Simulation summary

SrMnP2O7 [P21/c] was studied in r²SCAN+U, where its average QTAIM charge of Sr equals 1.72 e, its average QTAIM charge of Mn equals 1.59 e, its average QTAIM charge of P equals 3.87 e and its average QTAIM charge of O equals -1.58 e.
the Ti-Ta-Mo compound TiTaMo2 [Fm-3m, no. 225] was studied in r2SCAN, where its average QTAIM charge of Ti equals 1.19 e, its average QTAIM charge of Ta equals 0.32 e and its average QTAIM charge of Mo equals -0.76 e.